Computed values

| Compound | Space group | Theory | Remark | Result |
|---|---|---|---|---|
| orthorhombic MnFeN | Pmn21 | r2SCAN | - | magnetic moment 0.00 μB/formula unit |
| EuMoCoP2 | I-4m2 | PBEsol+SOC | another spin order may be lower | net moment 6.75 μB/formula unit |
| CeRhCd2In3 | P-4m2 | revTPSS | another spin order may be lower | net moment 0.87 μB per formula unit |
| tetragonal CeTiGe | I4/mmm | r2SCAN | - | net magnetic moment 3.0 μB per formula unit |
| epsilon-LiV2O5 | - | HSEsol | another spin order may be lower | magnetic moment 1.00 μB per formula unit |
| tetragonal Cd3Ga2Te2O12 | I41/acd | r2SCAN | - | net moment 0.00 μB per formula unit |
| cubic LiSc2Ir | Fm-3m | PBE | - | total spin moment 0.00 μB/formula unit |
| Nb3Re2C | P4132 | r2SCAN | - | net magnetic moment per formula unit 0.00 μB |
| cubic ScIr3B | Pm-3m | r2SCAN | - | magnetic moment 0.00 μB/formula unit |
| orthorhombic lithium fluoride (LiF) | Immm | r²SCAN+rVV10 | - | net magnetic moment 0.00 μB per formula unit |
| hexagonal cesium manganese triiodide (CsMnI3) | P63/mmc | HSE06 | - | magnetic moment 0.00 μB per formula unit |
| ilmenite (TiFeO3) | - | revTPSS | - | total magnetic moment 4.0 μB per formula unit |
| orthorhombic strontium monotelluride (SrTe) | Cmcm | r²SCAN+rVV10 | - | net moment 0.00 μB per formula unit |
| Ta3InC2S2 | R-3m | r2SCAN | - | total magnetic moment 0.00 μB/formula unit |
| pyroxene CaZnGe2O6 | - | HSE06 | - | total magnetic moment 0.00 μB/formula unit |
| Ba14SrMg | Amm2 | r2SCAN | - | total magnetic moment per formula unit 0.08 μB |
| scheelite-type caesium pertechnetate | - | r2SCAN | - | net moment 0.00 μB/formula unit |
| Co2GeTe5 | P2/m | r²SCAN+rVV10 | - | magnetic moment per formula unit 0.00 μB |
| monoclinic Gd(NO3)(OH)2 | P21 | revPBE+D3 | in its own antiferromagnetic order | net magnetic moment 0.00 μB/formula unit |
| tetragonal magnesium germanium diphosphide (MgGeP2) | I-42d | r2SCAN | - | total spin moment per formula unit 0.00 μB |
| VFe | Pm-3m | LDA | - | magnetic moment per formula unit 0.70 μB |
| LiPdIn2 | Fm-3m | r²SCAN+rVV10 | - | net magnetic moment 0.00 μB/formula unit |
| KNbO3 | R-3 | HSE06 | - | net moment 0.00 μB/formula unit |
| monoclinic Ca3YBN4 | C2/m | r2SCAN | - | net magnetic moment 0.00 μB per formula unit |
| AsP3 | R3 | HSE06 | - | net magnetic moment 0.00 μB per formula unit |
| rhombohedral Ra2AcIrO6 | R-3 | r2SCAN | - | net magnetic moment per formula unit 2.0 μB |
| HoN | Fm-3m | PBE | other calculations of this phase find no net moment | net magnetic moment 4.00 μB per formula unit |
| WMo4B3 | I4/mcm | PBE | - | magnetic moment 0.00 μB per formula unit |
| triclinic Cu3BI6 | P1 | HSE06+D3 | - | net moment per formula unit 0.00 μB |
| orthorhombic C5H4CuN3O | Pnma | r²SCAN+rVV10 | - | magnetic moment 0.00 μB/formula unit |
| MgZrFe4 | F-43m | r²SCAN+rVV10 | - | net moment per formula unit 7.80 μB |
| hexagonal LaGaAl | P-6m2 | r2SCAN | - | net moment per formula unit 0.00 μB |